First-principles data

| compound | symmetry | theory | remark | minimum over directions of the lattice thermal conductivity κl at 300 K from Boltzmann transport using r2SCAN with a Hubbard U correction [W m-1 K-1] | ratio of κph along the most conductive direction to that along the least conductive (300 K, Boltzmann equation, r²SCAN+U) | κl,avg (300 K, phonon BTE, r2SCAN+U) [W m-1 K-1] | mean phonon thermal conductivity κph at 300 K and 20 nm grain size calculated using r2SCAN with Hubbard U and van der Waals corrections [W m-1 K-1] |
|---|---|---|---|---|---|---|---|
| orthorhombic Ga2O4V | Imma | Boltzmann equation in r2SCAN+U+rVV10 | without scattering by electrons or spins | 24.43 | 1.12 | 25.50 | 6.15 |